Calculations on orthorhombic CrO₅PtY (Pmn2₁) with r2SCAN+U yield a cell volume of 352.3 Å³ and a number of atoms in the cell of 32.
With r2SCAN meta-GGA, we obtain for Ru2O5 (C2/c) a cell volume V of 296.0 Å³, a number of atoms in the cell of 28 and a volume per atom of 10.57 Å³.
Calculations on orthorhombic FeP₄ (iron tetraphosphide) (C222₁) with DFT (PBEsol) yield a volume of the unit cell of 274.6 Å³, a number of formula units Z of 4 and a volume per atom of 13.73 Å³.
Calculations on rhombohedral B₂O₆RbTa (R3̄m) with r2SCAN meta-GGA yield a conventional cell volume (hexagonal axes) of 394.8 Å³ and a number of formula units Z of 3.
Calculations on trigonal MoNbW (P3m1) with r2SCAN meta-GGA yield a cell volume V of 49.16 Å³ and a number of formula units Z of 1.
With r2SCAN meta-GGA, we obtain for LiB (C2/m) a unit cell volume of 421.6 Å³ and a number of formula units Z of 20.
Calculations on tetragonal Ga₂MgTe₄ (I4̄) with r2SCAN meta-GGA yield a cell volume V (Z = 2) of 457.5 Å³.
With r2SCAN meta-GGA, we obtain for orthorhombic Cd₂HgMg₂Te₅ (Imm2) a unit cell volume of 693.9 Å³ and a number of formula units Z of 2.
With r2SCAN meta-GGA, we obtain for orthorhombic PtRuVW (Pmmm) a cell volume V (4 atoms) of 57.28 Å³.
With DFT (PBEsol), we obtain for ZrTiZn4 (F-43m) a cell volume of 367.0 Å³ and a number of atoms in the cell of 24.
With PBE+D3, we obtain for cobalt triantimonide skutterudite a volume of the conventional unit cell of 729.6 Å³ and a number of atoms in the cell of 32.
Calculations on μ-Ni₇Ta₆ with EAM (force field) yield a unit-cell volume (hexagonal axes) of 532.1 Å³, a number of formula units Z of 3 and a volume per atom of 13.64 Å³.
Calculations on tetragonal AlSr₃ (P4/mmm) with DFT (PBEsol) yield a unit cell volume of 161.4 Å³ and a number of formula units Z of 1.
With PET-OMAD-S+D3(BJ) (machine-learned potential), we obtain for PbFCl-type BaClF a unit cell volume (Z = 2) of 131.7 Å³.
With r2SCAN+D3(BJ), we obtain for tetragonal NbCl₅ (niobium pentachloride) (I4/m) a conventional cell volume (12 atoms) of 314.6 Å³.
With MACE-MPA-0 (machine-learned potential), we obtain for rhombohedral Ga₂MgN₂ (R3̄m) a cell volume (hexagonal axes, Z = 3) of 178.7 Å³.
Calculations on monoclinic KLaO₆Sn₂ (C2/m) with HSE06 hybrid DFT yield a unit cell volume of 372.6 Å³ and a number of formula units Z of 2.
With DFT (PBEsol), we obtain for orthorhombic CGe₄ (Imma) a unit cell volume of 368.2 Å³ and a number of formula units Z of 4.
With HSEsol, we obtain for Cs16Ag7In8BrCl48 (I4/mmm) a unit-cell volume (Z = 2) of 4595 Å³.
Calculations on monoclinic Al₄CoRh₂Ru (C2/m) with SG4 yield a volume of the conventional unit cell of 203.0 Å³ and a number of formula units Z of 2.
Calculations on rhombohedral Tl₂O (thallium(I) oxide) (R3̄m) with AM05 yield a cell volume (hexagonal axes, 18 atoms) of 419.8 Å³.
With EAM (force field), we obtain for tetragonal MoTaW (I4mm) a volume of the unit cell (Z = 2) of 98.60 Å³.
With MACE-MPA-0 (machine-learned potential), we obtain for rhombohedral AlGaIn₂Se₆ (R3) a cell volume V (hexagonal axes, 30 atoms) of 725.4 Å³.
With optB88-vdW, we obtain for rhombohedral Lu₂SbTe (R3m) a conventional cell volume (hexagonal axes) of 341.5 Å³, a number of formula units Z of 3 and a volume per atom of 28.46 Å³.